K2Cu2OsO6 [R-3m]
functional: r2SCAN+U
electric field gradient V_zz at K: 0.22 ×10²¹ V/m²
potassium electric field gradient (EFG) asymmetry parameter: 0.00
unsigned quadrupole coupling constant (QCC) of K: 0.324 MHz
highest K NQR frequency: 0.162 MHz
electric field gradient V_zz at Cu: 10.9 ×10²¹ V/m²
copper electric field gradient (EFG) asymmetry parameter: 0.00

SbBF8 [#63]
functional: r2SCAN+rVV10
crystallographic density D_x: 3.69 g/cm3
energy above the lowest-energy combination of other phases: 37 meV atom⁻¹
E_coh per atom: 4.25 eV atom⁻¹

ZnCs2Br4 [#11]
functional: r2SCAN+rVV10
energy above the ground-state hull: 0.0 meV atom⁻¹
E_coh per atom: 2.99 eV atom⁻¹
crystallographic density D_x: 4.19 g/cm3

RuPSe [P21/c], (010) surface, 5.9 Å film
functional: HSE
theoretical VBM–CBM gap: 0.65 eV

AlNiRuTi [#216]
functional: GGA-PBEsol
lowest zone-centre optic mode frequency (negative when imaginary): 196.7 cm^-1

RbBS3 [#14]
functional: r²SCAN
one-dimensional rms displacement of Rb atoms at 298 K: 0.181 Å
one-dimensional rms displacement of B atoms at 298 K: 0.121 Å
one-dimensional rms displacement of S atoms at 298 K: 0.135 Å

TcHICl6 [#1]
functional: r2SCAN+rVV10
T_N: 28 K
T_ord (mean field): 45 K
T_CW: -56 K
magnon bandwidth W: 8.7 meV
max. magnon speed: 6.6 km/s
slowest spin-wave velocity v_sw: 1.2 km/s

E-type Ho2Si2O7 [#62], for T = 300 K
functional: r²SCAN
lattice thermal conductivity (k_L): 5.6 W/m-K
κ_lat without phonon-isotope scattering: 5.6 W/m-K
phonon thermal conductivity κ_ph in grains of size 100 nm: 3.3 W/m-K
thermal diffusivity of the lattice: 2.5 mm²/s
volumetric heat capacity at constant volume: 2.27 MJ/(m³ K)
mode-heat-capacity-weighted average anharmonic linewidth as a percentage of frequency: 1.7

Tm4O7BCl [#14], Zr(Tm) center, 4e (0.07, 0.62, 0.41)
functional: r2SCAN with HSE06 band edges
remark: 4f levels left out
donor level (+/0) above E_v: 5.24 eV
donor ionization energy (+/0): 1.29 eV
acceptor ionization energy (0/-): 5.69 eV
acceptor level (0/-) below E_c: 0.84 eV
double acceptor level (-/2-) above E_v: 6.01 eV
double acceptor level (-/2-) below E_c: 0.52 eV

NiTh2C2 [#139]
functional: isotropic Eliashberg theory in PBEsol
T_c (isotropic Migdal–Eliashberg): 0.0 K

PdRh2Zr3 [#123]
functional: r²SCAN
optical reflectivity R at 450 nm: 30 %
optical reflectivity R at 550 nm: 44 %
optical reflectivity R at 633 nm: 60 %
optical reflectivity R at 650 nm: 61 %

KBiP2S6 [P21]
functional: r²SCAN
S 3p orbital occupancy per atom: 4.6
mean energy of the filled sulfur 3p states measured from the valence band edge: -2.03 eV